| Formula | Symmetry | System | Functional | Remark | Result |
|---|---|---|---|---|---|
| amorphous Ga65In35 oxide | - | - | r2SCAN with HSE06's shift | a learned potential made the glass | refractive index at 633 nm 1.976 |
| La₄Mg | I4/m, tetragonal | - | r²SCAN | - | electrons per atom (filled shells, La 5d) 2.5; band centre from the Fermi level (filled shells, La 5d) -0.87 eV; electrons per atom (filled shells, La 4f) 0.1; band centre from the Fermi level (filled shells, La 4f) -0.55 eV |
| LaRhTe | F4̄3m, cubic | - | r2SCAN+rVV10 and r2SCAN | - | electron Frohlich coupling 0.412; electron polaron binding 6.5 meV; electron polaron mass 0.39 m_e; hole Frohlich coupling 0.372; hole polaron binding 5.9 meV; hole polaron mass 0.33 m_e |
| inverse perovskite Sc₃AlN | - | - | r²SCAN | - | net moment 0.00 μB/atom |
| crystalline Mo₃AlC₄ gate electrode on a-Al₂O₃, interfacial oxygen 2 nm⁻² | - | - | r2SCAN with HSE06 band edges | a learned potential made the glass; doubtful | hole barrier 4.173 eV |
| Ag₄CuS₂ | R3̄m, rhombohedral | (0001) facet, 14.2 Å thick | DFT-LDA | - | work function 4.93 eV |
| Ti3NiN | Cmcm | - | GGA-PBEsol | - | bulk modulus 194 GPa |
| Ba₃Sr₂LaTe₆ | C2/m, monoclinic | - | r2SCAN+rVV10 | - | volume 39.0 Å³/atom |
| HgInSCl | R3m, rhombohedral | - | r2SCAN + spin-orbit coupling | - | valence spin splitting 5 meV; conduction spin splitting 7 meV; conduction spin splitting coefficient α 0.19 eV Å |
| EuCd₂Sb₂ | P3̄m1, trigonal | - | r2SCAN+rVV10 | - | bulk over shear modulus 2.14; longitudinal sound speed 3.25 km/s; transverse sound speed 1.75 km/s; mean sound speed 1.95 km/s; Debye temperature 188 K; minimum lattice thermal conductivity 0.39 W/(m K) |
| CaV(CO₃)₂ | R3̄, rhombohedral | - | HSE | - | sizes of the largest moments within atomic spheres (V) 2.30 μB |
| Ta₂NbSi₂C₅ | P3m1, trigonal | - | r²SCAN | - | energy of formation -0.08 eV/atom |
| NASICON-type SrZr₄(PO₄)₆ | - | Sr 3d core level, reference: strontium, in space group 225 | r²SCAN | - | binding energy from the valence band top 132.33 eV; binding energy shift -1.87 eV; initial state part of the shift -4.24 eV; screening part of the shift 2.36 eV |
| Ba2MgWO6 | Fm-3m | temperature: 300 | Boltzmann equation in PET-MAD, on a structure that the potential relaxed and DFT didn't | - | share of the lattice thermal conductivity that is tunnelling between modes at 300 K by the Boltzmann equation in a learned potential 3.60 %; share of the heat-carrying phonons' scattering that is by four-phonon collisions at 300 K by the Boltzmann equation in a learned potential 6.4 %; free path beyond which half of the heat is carried at 300 K by the Boltzmann equation in a learned potential 36.3 nm; lattice thermal conductivity along a at 300 K by the Boltzmann equation in a learned potential 8.14 W/(m K); lattice thermal conductivity along b at 300 K by the Boltzmann equation in a learned potential 8.14 W/(m K); lattice thermal conductivity along c at 300 K by the Boltzmann equation in a learned potential 8.14 W/(m K) |
| PrHo₃S₆ | P2₁/m, monoclinic | - | r²SCAN | - | elastic constant (C11) 131 GPa; elastic constant (C12) 39.4 GPa; elastic constant (C13) 57.2 GPa; elastic constant (C22) 138 GPa; elastic constant (C23) 53.4 GPa; elastic constant (C33) 142 GPa |
| Ta₃Nb₂W | Imma, orthorhombic | - | r²SCAN | - | elastic constant (C44) 55.3 GPa; elastic constant (C55) 69.0 GPa; elastic constant (C66) 54.8 GPa |
| LiNbAs2O6 | C2 | - | r²SCAN | - | electron density of states mass 9.2 m_e; effective density of conduction states at 300 K 7e+20 per cm³; distance to the next conduction band 0.00 eV; hole mass 4.4 m_e; hole density of states mass 7.4 m_e; effective density of valence states at 300 K 5.1e+20 per cm³ |
| CuNbO₃ | P2₁/c, monoclinic | missing O atom, at (0.25, 0.62, 0.01), Wyckoff 4e, for the growth condition that minimizes the defect's E_f | r2SCAN with HSE06 band edges | further charges may be stable | formation energy with Fermi level in mid gap 2.25 eV |
| ordered Cd₀.₈Zn₀.₂Se | R3m, rhombohedral | In on the Cd site, Wyckoff site 3a, (x, y, z) = (0, 0, 0.4), atomic chemical potentials minimizing the defect formation energy | r2SCAN+rVV10 with HSE06 band edges | - | formation energy with Fermi level in mid gap -0.43 eV |
| Rb2CdBr3Cl | Immm | - | HSE | - | calculated least direct gap 4.10 eV; calculated band gap with spin-orbit coupling 3.75 eV |
| TaRuAs | F4̄3m, cubic | Ge on the As site, Δμ at the growth limit of lowest defect ΔH_f | r2SCAN with HSE06 band edges | - | formation energy with Fermi level at valence band top (charge 0) 0.99 eV; formation energy with Fermi level at valence band top (charge -1) 1.00 eV |
| BaGe2P2 | P42mc | (001) surface, ending in Ba over 2 Ge, from the bulk band edges | r²SCAN | - | surface ionization energy 2.90 eV |
| CsVOBr3Cl | P1 | - | rVV10 | doubtful: two programs disagree under rVV10 | hole mass (harmonic mean over directions) 3.214 m_e |
| cubic MgO(100)/orthorhombic Al₄CO₄(010) interface | - | - | r2SCAN+rVV10 | - | work of separation 0.718 J/m²; shortest distance across 1.89 Å; interface dipole -1.44 eV |
| TlGaSiO₄ | P31c, trigonal | - | r²SCAN | - | mean Bader basin volume (Tl) 28.8 Å³; mean Bader basin volume (Ga) 8.6 Å³; mean Bader basin volume (Si) 2.8 Å³; mean Bader basin volume (O) 16.5 Å³ |
| LuFe2B2 | I4/mmm | - | GGA-PBEsol | - | electron phonon coupling lambda (carriers by spin, minority) 0.65; transport electron phonon coupling (carriers by spin, minority) 0.61 |
| Li₂V₂F₇ | P1̄, triclinic | - | r2SCAN+U | - | nearest neighbours (Li–F) 1.80 Å; nearest neighbours (V–F) 1.89 Å |
| Ba₂YCu₄O₈ (Y124) | - | - | r²SCAN | - | energy of formation -1.90 eV/atom |
| KInH₂ | Cmcm, orthorhombic | - | MACE-MPA-0 (machine-learned potential) | - | bulk modulus 17 GPa |
| Ag(O₂)F | Cmcm, orthorhombic | - | r2SCAN+rVV10 | - | elastic constant (C11) 86.6 GPa; elastic constant (C12) -4.2 GPa; elastic constant (C13) 1.4 GPa; elastic constant (C22) 20.8 GPa; elastic constant (C23) 16.8 GPa; elastic constant (C33) 30.2 GPa |
| TiCrAs | P6̄2m, hexagonal | - | r²SCAN | - | energy of formation -0.62 eV/atom |
| Sc5Zn4Ga | P4/mmm | - | r²SCAN | - | net moment 0.00 μB/atom |